Calculations on NaGe6As6 (C2/m, No. 12) with r2SCAN yield an occupied As 4p band center relative to the Fermi level of -4.23 eV.
With HSE06, we obtain for a Ge_{Cd} center in ordered CdGeAs1.5P0.5 (C2, No. 5) (remark: further charges may be stable) a trap level Et − Ev (+2/+1) of 0.65 eV, a trap depth Ec − Et (+2/+1) of 0.16 eV, a trap level Et − Ev (+1/0) of 0.77 eV and a trap depth Ec − Et (+1/0) of 0.04 eV.
Calculations on a film of ZrH on SiGe(110) with r2SCAN yield an interfacial energy γ of 0.20 J m⁻².
Calculations on Cu3TaTe3S (R3m, No. 160) with r2SCAN+rVV10 yield a frequency of the lowest-lying optic mode at the zone centre of 64 1/cm, a highest phonon frequency at Γ with the non-analytical term correction of 403 1/cm and a 1/ε∞ − 1/ε_0 of 0.00409.
Calculations on Mn4Ni15In (P4/mmm, No. 123) with r2SCAN yield a Bader volume averaged over Mn sites of 10.1 Å3, a Bader volume averaged over Ni sites of 11.7 Å3 and a Bader volume averaged over In sites of 13.8 Å3.
With r2SCAN, we obtain for Au2AgAl (Imm2, No. 44) a σ_abs/V for a small spherical nanoparticle in water at λ = 400–700 nm of 20 μm²/μm³ and a σ_abs/V for a small spherical nanoparticle in water at λ = 700–1350 nm of 2.7 μm²/μm³.
With r2SCAN, we obtain for Pm6NiSi2S14 (P3, No. 143) a nearest-neighbour Si–S distance of 2.09 Å, a nearest-neighbour Ni–S distance of 2.52 Å and a nearest-neighbour Pm–S distance of 2.78 Å.
Calculations on Sr2Ag2BiP (P3m1, No. 156) with r2SCAN+rVV10 yield a volume of 26.4 A^3/atom.
With r2SCAN+rVV10, we obtain for P63/mmc AgCoO2(10-14) on Pnnm RuAs2(010), fit 3 a work of separation per unit area of 1.94 J m⁻², a smallest cross-interface atomic separation of 2.05 Å and an interface dipole (ID) of 0.697 eV.
Calculations on Sc2CrF8 (C2/m, No. 12) with HSE06 yield a largest magnitude of the magnetisation integrated over one Cr-centred atomic sphere of 3.10 μB.
With r2SCAN, we obtain for CuRuF5 (Imm2, No. 44) a resistivity–mean free path product along the worst axis of 155 ×10⁻¹⁶ Ω m² and a charge-current spin polarization Pj of -100 %.
With HSE06, we obtain for GaTiSbO6 (P42nm, No. 102) a clamped-ion dielectric permittivity ε(∞) of 4.54, a refractive index (RI) of 2.13, an optical anisotropy Δn of 0.136, an optical reflectivity at photon energies below Eg of 0.130 and an electronic dipole polarizability of 12.4 Å³ per formula unit.
With r2SCAN, we obtain for AuZr2S4 (Fd-3m, No. 227) (remark: metallic, and in good metals electrons carry most of the heat) a ratio of bulk modulus to shear modulus of 4.49, a longitudinal speed of sound of 4.63 km/s, a S-wave velocity VS of 1.92 km/s, an average speed of sound of 2.17 km/s, a Debye temperature (ΘD) of 232 K and a minimum lattice thermal conductivity of 0.61 W/m·K.
Calculations on CaSn2Se3 (Immm, No. 71) with HSE06 with spin–orbit coupling yield a 600 K conductivity-to-relaxation-time ratio (undoped) of 0.0052 ×10¹⁸ per Ω m s and a 900 K conductivity-to-relaxation-time ratio (undoped) of 0.10 ×10¹⁸ per Ω m s.
With r2SCAN with HSE06 band edges, we obtain for a Na_{Ga} center in β-gallium(III) oxide (C2/m, No. 12) (Wyck. 4i, x/a = 0.34, y/b = 0, z/c = 0.19) (remark: further charges may be stable) a zero-phonon line for electron capture in charge state -1 of 2.27 eV, a reorganization energy for electron capture by the q = -1 defect of 1.08 eV, a mean phonon energy Eph for capture of an electron by the -1 charge state of 55 meV, a lower-bound Huang-Rhys factor for capture of an electron by the defect with charge -1 of 19.6, a classical barrier for nonradiative electron capture in the -1 charge state of 0.33 eV and a vertical emission energy for radiative electron capture by the -1 state of 1.19 eV.
Calculations on Ta5B6 (Cmmm, No. 65) with Ziman's formula (on r2SCAN's electron-phonon coupling, with PBEsol's spin-orbit correction) yield a relative increase in electron-phonon resistivity with temperature at 300 K in r²SCAN (spin-orbit correction included, if any) of 0.439 % per K.
With HSE06 with spin–orbit coupling, we obtain for CB electrons in ordered GeTe0.75Se0.25 (R3m, No. 160) a thermopower S with 1e+18 carriers/cm³ at 600 K of -95 uV/K, a thermopower S with 1e+19 carriers/cm³ at 600 K of -277 uV/K, a thermopower S with 1e+20 carriers/cm³ at 600 K of -115 uV/K and a thermopower S with 1e+21 carriers/cm³ at 600 K of -86 uV/K.
With HSE06, we obtain for In3CrF6(12-32) (R-3, No. 148) (In-terminated, with F (out of InF2), F, InF (out of InF2), 2 F and F beneath, from the bulk band edges) a surface electron affinity of 3.11 eV.
With r2SCAN, we obtain for half-Heusler ScNiBi(100) (F-43m, No. 216) (terminated by half a layer of Ni, with ScBi beneath) a specific surface energy of 1.33 J m⁻².
Calculations on electrons in Sr5Ga6O14 (P21/c) with r2SCAN with spin–orbit coupling yield a thermopower S with 1e+18 carriers/cm³ at 900 K of -511 uV/K, a thermopower S with 1e+19 carriers/cm³ at 900 K of -315 uV/K and a thermopower S with 1e+20 carriers/cm³ at 900 K of -138 uV/K.
With HSE06, we obtain for Ba5Re3O15Cl (P63cm, No. 185) a calculated smallest direct gap of 4.14 eV, a calculated band gap including spin-orbit coupling of 4.09 eV and a calculated smallest direct gap including spin–orbit coupling (SOC) of 4.11 eV.
Calculations on Li2LaAlO4 (I-42m, No. 121) with GAM yield a wavenumber of the lowest-lying optical phonon at the Brillouin zone centre (negative if imaginary) of 140.0 1/cm, a one-third of the trace of the high-frequency dielectric tensor of 3.720, a mean long-wavelength refractive index of 1.929 and a linear birefringence (e-ray index minus o-ray index) of 0.022.
With r2SCAN, we obtain for Sr3Ag2In7 (R-3m, No. 166) a Bader volume averaged over Sr sites of 21.8 Å3, a Bader volume averaged over Ag sites of 24.2 Å3 and a Bader volume averaged over In sites of 29.6 Å3.
With r2SCAN with HSE06 band edges, we obtain for Ge on Zn's site in Ba2ZnGe2O7 (P-421m) (remark: further charges may be stable) a trap level Et − Ev (+2/0) of 3.42 eV and a trap depth Ec − Et (+2/0) of 1.62 eV.
Calculations on Ru2InSi (P4/mmm, No. 123) with r2SCAN yield a lightness (L*) of 73, a CIE 1976 a* coordinate of -3, a b* value of -1 and a C* of 3.
Calculations on Pd2GeP (Pmc21, No. 26) with r2SCAN yield a volume of 15.8 A^3/atom.
With r2SCAN, we obtain for CsRb2EuF6 (C2/m, No. 12) a Eu 4f orbital occupancy per atom of 6.1, a barycentre of the filled part of the Eu 4f band referenced to the valence band edge Ev of -0.60 eV, a F 2p orbital occupancy per atom of 5.7 and a barycentre of the filled part of the F 2p band referenced to the valence band edge Ev of -2.50 eV.
With r2SCAN, we obtain for Sr2IrNbO6 (C2/m, No. 12) a highest infrared-active longitudinal optical mode frequency of 757 1/cm.
With r2SCAN+rVV10, we obtain for C15H12ClFN2O5 (P-1, No. 2) an electron effective mass me* (11° off the b-axis) of 12 m_0 and a CB effective mass me* at 17° from the a* direction of 33 m_0.
With r2SCAN+U+rVV10, we obtain for CuZn(OH)3Cl (P21/m, No. 11) a nearest-neighbour O–H distance of 0.97 Å, a nearest-neighbour Cu–O distance of 1.95 Å, a nearest-neighbour Zn–O distance of 2.07 Å and a nearest-neighbour H–Cl distance of 2.32 Å.
Calculations on Heusler Co2HfSn (Fm-3m) with r2SCAN yield a ΔEf of -0.39 eV per atom.
With r2SCAN with spin–orbit coupling, we obtain for Li2CoO3 (C2/m, No. 12) a MAE density of 0.78 MJ/m³ and a magnetocrystalline anisotropy energy of 0.23 meV per magnetic atom.